Calculated properties

tetragonal U2O2Te [I4/mmm] | r2SCAN+rVV10 | volume of the conventional unit cell: 201.0 Å³ | number of formula units Z: 2 | volume per atom: 20.10 Å³
orthorhombic V2ZrTaW4Si4 [Amm2] | PET-MAD-S 1.6 (machine-learned potential) | volume of the conventional unit cell (24 atoms): 353.1 Å³
orthorhombic Zr3NbTi4Ge4 [Amm2] | HISS | volume of the conventional unit cell: 416.5 Å³ | number of formula units Z: 2 | volume per atom: 17.35 Å³
monoclinic lead zirconate titanate 50/50 [Cm] | HSE | volume of the conventional unit cell (20 atoms): 275.3 Å³
rhombohedral Sn2Ge3Se2Te3 [R3m] | GGA-PBEsol | volume of the conventional unit cell (hexagonal axes, 30 atoms): 787.2 Å³
TaMoO4 [Pbcn] | HSE | volume of the conventional unit cell: 270.0 Å³ | number of formula units Z: 4
orthorhombic Y2AgGe [Amm2] | SCAN | volume of the conventional unit cell: 190.5 Å³ | number of formula units Z: 2 | volume per atom: 23.81 Å³
monoclinic K3PuO4(OH)2·2H2O [P21/c] | r²SCAN | volume of the conventional unit cell (Z = 2): 433.8 Å³ | volume per atom: 12.05 Å³
LaB3O6 [C2/c] | HSE | volume of the conventional unit cell: 422.8 Å³ | number of formula units Z: 4 | volume per atom: 10.57 Å³
cubic perovskite cesium triiodogermanate | PET-OMat-S (machine-learned potential) | volume of the conventional unit cell: 217.6 Å³ | number of atoms in the cell: 5
cubic Zr6AgGa [Pm-3] | TM | volume of the conventional unit cell: 165.2 Å³ | number of formula units Z: 1
monoclinic SrScAu2Zn2 [C2/m] | r²SCAN | volume of the conventional unit cell: 258.2 Å³ | number of formula units Z: 2 | volume per atom: 21.51 Å³
tetragonal Ni3Ag3Sb2 [P4mm] | MACE-MPA-0 (machine-learned potential) | volume of the conventional unit cell: 132.1 Å³ | number of formula units Z: 1
Ca17Mg11Al [Cm] | r²SCAN | volume of the conventional unit cell (58 atoms): 1913 Å³
trigonal Cu3IBr2 [P-3m1] | MACE-MPA-0 (machine-learned potential) | volume of the conventional unit cell (6 atoms): 127.3 Å³ | volume per atom: 21.22 Å³
trigonal B3N2P [P3m1] | GFN1-xTB (tight binding) | volume of the conventional unit cell (Z = 1): 47.08 Å³